DFT results

DFT (LDA) predicts that fcc Ir (Fm-3m) has a DOS within ~0.4 eV of EF of 0.938 states/eV per atom. DFT-PBE gives NiTi2 (Fm-3m) a DOS within ~0.4 eV of EF of 1.619 states/eV per atom. DFT-PBE predicts that Co2Fe3Ni (P2/m) (+2% equibiaxial strain in (100), other strain components zero) has a DOS within ~0.4 eV of EF of 0.888 states/eV per atom, a spin polarization P close to the Fermi level of -64.71 %, a largest atomic spin magnetic moment of 2.818 Bohr magnetons and a mean biaxial stress (tension positive) of 7.657 GPa. revTPSS predicts that NbRu2Si2Zr (Pm) (under 8 GPa pressure) has a DOS within ~0.4 eV of EF of 0.597 states/eV per atom. revPBE gives B2 AlRh (Pm-3m) a DOS within ~0.4 eV of EF of 0.308 states/eV per atom. DFT (r2SCAN) predicts that the K_i× defect in Cu4KS3 (P4/mmm) (32-atom host supercell) (remark: doubtful) has a DOS within ~0.4 eV of EF of 0.336 states/eV per atom. DFT (r2SCAN) predicts that Sc2ZrAs2SeS (Pmm2) (2 + 2 superlattice) has a DOS within ~0.4 eV of EF of 0.328 states/eV per atom. DFT-PBE gives face-centered cubic Pt a DOS within ~0.4 eV of EF of 1.558 states/eV per atom. DFT-PBE predicts that Ag3Sr (Pm-3m) has a DOS within ~0.4 eV of EF of 0.446 states/eV per atom. DFT-PBE gives B3CoNi2 (Amm2) (+3% equibiaxial strain in (001), other strain components zero) a DOS within ~0.4 eV of EF of 0.440 states/eV per atom, a strain-induced change in total energy of 24.70 meV atom⁻¹ and a mean biaxial stress (tension positive) of 15.31 GPa. DFT (r2SCAN) predicts that WTa3Se2Te6 (P3m1) (remark: doubtful) has a DOS within ~0.4 eV of EF of 0.550 states/eV per atom. r2SCAN+rVV10 gives MoNbSe3Te (P3m1) (remark: doubtful: the average over energy may be far from the value at the Fermi level itself, and can even change the other way) a DOS within ~0.4 eV of EF of 0.415 states/eV per atom. DFT-PBEsol predicts that ordered CuZnAs0.25P0.75 (P-43m) (+3% equibiaxial strain in (001), other strain components zero) has a DOS within ~0.4 eV of EF of 0.107 states/eV per atom. revTPSS gives C14 Laves phase Re2Zr a DOS within ~0.4 eV of EF of 0.935 states/eV per atom. DFT-PBE gives Ag (Fm-3m) a DOS within ~0.4 eV of EF of 0.261 states/eV per atom. As measured, HgMn (Pm-3m) has an ordered moment of 3.7 μB (powder, for Mn, neutron diffraction). DFT-PBE gives B2 HgMn a DOS within ~0.4 eV of EF of 0.612 states/eV per atom, a maximum zone-centre phonon frequency ω_max of the modelled cell of 156.2 cm^-1 and a largest atomic spin magnetic moment of 3.819 Bohr magnetons. AM05 predicts that NTi3Zn3 (Fd-3m) has a DOS within ~0.4 eV of EF of 0.709 states/eV per atom. Measurements on ZrC (Fm-3m) find a shear modulus of 170 GPa (cubic, 293 K, polycrystal average from single-crystal data), a Young's modulus of 390 GPa (cubic, 300 to 700 K), a C11 of 472 GPa (single crystal, 298 K, carbon-deficient, ZrC0.89 to ZrC0.94), a C12 of 98.7 GPa (cubic, single crystal, 298 K) and a C44 of 159.3 GPa (single crystal, 298 K, carbon-deficient, ZrC0.89 to ZrC0.94). DFT-PBEsol predicts that rock-salt ZrC (Fm-3m) has a DOS within ~0.4 eV of EF of 0.159 states/eV per atom, a Voigt–Reuss–Hill shear modulus of 170.5 GPa, an E_VRH of 412.6 GPa, an elastic stiffness constant C11 of 497.1 GPa, an elastic stiffness constant C12 of 106.9 GPa and an elastic stiffness constant C44 of 155.9 GPa. r2SCAN+D3(BJ) gives MoReS8W2 (P-6m2) ([1-100], [11-20] shear strain component = +4.5%) a DOS within ~0.4 eV of EF of 0.285 states/eV per atom, a strain-induced change in total energy of 7.392 meV atom⁻¹ and a σ_shear of 2.970 GPa. r2SCAN+D3(BJ) gives N3Nb3PTa (Pm) (remark: doubtful: the average over energy may be far from the value at the Fermi level itself, and can even change the other way) a DOS within ~0.4 eV of EF of 0.125 states/eV per atom. DFT-PBE predicts that the V_As× defect in AsBi3Zr5 (P63/mcm) (36-atom host supercell) has a DOS within ~0.4 eV of EF of 0.621 states/eV per atom. DFT-PBEsol gives the N_C defect (next to 1 Si) in C3Pt2Si3Sn2 (P3m1) (1 in every 12 substituted) a DOS within ~0.4 eV of EF of 0.229 states/eV per atom. DFT (r2SCAN) gives S3W (P6/mmm) a DOS within ~0.4 eV of EF of 0.484 states/eV per atom. optB88-vdW predicts that B2 RuZr (Pm-3m) has a DOS within ~0.4 eV of EF of 0.402 states/eV per atom. MS2 predicts that MoNb (Pm-3m) has a DOS within ~0.4 eV of EF of 0.672 states/eV per atom. DFT-PBE gives NaCl-type AsY (remark: doubtful) a DOS within ~0.4 eV of EF of 0.103 states/eV per atom. revTPSS predicts that ordered Ta0.5Nb0.5SiC2 (P3m1) ((1,1) superlattice) has a DOS within ~0.4 eV of EF of 0.357 states/eV per atom. DFT-PBEsol gives the S_Ge× defect in ordered Hf0.5Zr0.5GeS (P4mm) (24-atom host supercell) a DOS within ~0.4 eV of EF of 0.275 states/eV per atom. DFT (LDA) gives a nanosheet of Se3TeTiW a DOS within ~0.4 eV of EF of 0.608 states/eV per atom. MS2 gives C3GeSi4 (P-43m) (remark: doubtful) a DOS within ~0.4 eV of EF of 0.087 states/eV per atom. DFT-PBEsol predicts that α-Mg has a DOS within ~0.4 eV of EF of 0.394 states/eV per atom, a polarization-averaged intraband plasma energy of 7.740 eV, a bare in-plane plasma frequency ωp,ab of 7.516 eV, a Drude plasma energy ħω_p along the c axis of 8.168 eV, a direction-averaged ρλ of 9.566 10⁻¹⁶ Ω m² and a bulk resistivity × MFP, basal plane of 9.908 10⁻¹⁶ Ω m². DFT-PBE gives bcc Bi a DOS within ~0.4 eV of EF of 0.678 states/eV per atom and a relative total energy (R-3m phase taken as zero) of 135.3 meV atom⁻¹.